Calculated properties

According to MACE-MPA-0 (machine-learned potential), hafnium zirconium nitride (Hf3ZrN4) (space group P4/mmm, no. 123) has a unit cell volume of 94.40 Å³ and a number of atoms in the cell of 8.